Formula; Symmetry; Method; Remark; Result
Ca2Ge2ICl5; P-3m1; r2SCAN+rVV10; -; "cell volume 576.8 Å³; number of formula units Z 2; volume per atom 28.84 Å³"
Zn2Ga2O5; Cmcm; r²SCAN; -; "cell volume 801.4 Å³; number of formula units Z 8"
RaWO4; I41/a; r²SCAN; -; "cell volume 431.5 Å³; number of atoms in the cell 24"
Y2PdInSn4; P4/mmm; PET-OMat-S (machine-learned potential); -; "cell volume 192.9 Å³; number of atoms in the cell 8"
Ga4Al3PAs6; R3m; GFN1-xTB (tight binding); -; cell volume (hexagonal axes, Z = 3) 958.2 Å³
LaPtZnGe2; I-4m2; r²SCAN; -; cell volume (10 atoms) 193.0 Å³
Ba2TiSnO6; Fm-3m; LDA; -; "cell volume 521.5 Å³; number of atoms in the cell 40"
CsYTe3O8; R-3; r²SCAN; -; "cell volume (hexagonal axes) 1360 Å³; number of formula units Z 6; volume per atom 17.44 Å³"
Cu4In2SnSb; Pm; HSEsol+SOC; -; cell volume (8 atoms) 140.9 Å³
GaB2P2Sb; P3m1; r²SCAN; -; cell volume (Z = 1) 99.90 Å³
InAlGa2Sb4; I-4; PET-OMAD-S+D3(BJ) (machine-learned potential); -; cell volume (16 atoms) 464.6 Å³
ZnHgAl; P4/nmm; GGA-PBEsol; -; cell volume (6 atoms) 109.7 Å³
La3Ru7; P63/mcm; r²SCAN; -; cell volume (20 atoms) 397.2 Å³
TiSi3O8; P2/m; GGA-PBE; -; "cell volume 104.2 Å³; number of formula units Z 1; volume per atom 8.687 Å³"
ScB7N8; P-6m2; PBE+D3(BJ); -; cell volume (Z = 1) 158.0 Å³
NbPd2Pt; P4/mmm; r²SCAN; -; "cell volume 61.83 Å³; number of atoms in the cell 4; volume per atom 15.46 Å³"
Bi2GeO5; Cmc21; GGA-PBEsol; -; "cell volume (Z = 4) 461.8 Å³; volume per atom 14.43 Å³"
BaSrPb2O6; Fm-3m; r²SCAN; -; "cell volume (40 atoms) 618.8 Å³; volume per atom 15.47 Å³"
CdZn2Te3; P3m1; GGA-PBEsol; -; "cell volume 359.0 Å³; number of formula units Z 2; volume per atom 29.92 Å³"
Mn8Ga3Ge; Amm2; GGA-PBEsol; -; cell volume (24 atoms) 301.0 Å³
WNi3Zn2; P4/mmm; MS-B86bl; -; "cell volume 72.74 Å³; number of atoms in the cell 6"
LaY3Lu2N6; C2; r2SCAN+rVV10; -; "cell volume 354.1 Å³; number of formula units Z 2"
Sc4AlN5; C2/m; PET-OMAD-S (machine-learned potential); -; "cell volume 212.1 Å³; number of formula units Z 2; volume per atom 10.60 Å³"
Dy3Fe4Ni9B2; P6/mmm; GGA-PBE; -; cell volume (18 atoms) 235.1 Å³
Tm3Co2Ge4; C2/m; r²SCAN; -; cell volume (Z = 2) 324.0 Å³
Pt2Co2SiGe3; Pm; PET-OMat-S (machine-learned potential); -; cell volume (8 atoms) 117.5 Å³
Co2RuNiCu3; Amm2; r²SCAN; doubtful; "cell volume 326.5 Å³; number of atoms in the cell 28; volume per atom 11.66 Å³"
YAG (YAG); Ia-3d; r²SCAN; -; "cell volume 1733 Å³; number of formula units Z 8; volume per atom 10.83 Å³"
lead zirconate; P4mm; optB86b-vdW; -; "cell volume 73.10 Å³; number of atoms in the cell 5; volume per atom 14.62 Å³"
Hg3Zn2Te5; Cm; GGA-PBEsol; -; "cell volume 634.8 Å³; number of atoms in the cell 20"
Ag2AlGaSe4; I-42m; SevenNet-l3i5 (machine-learned potential); -; "cell volume 408.4 Å³; number of formula units Z 2"
TiW3CN3; P3m1; r²SCAN; -; cell volume (8 atoms) 81.25 Å³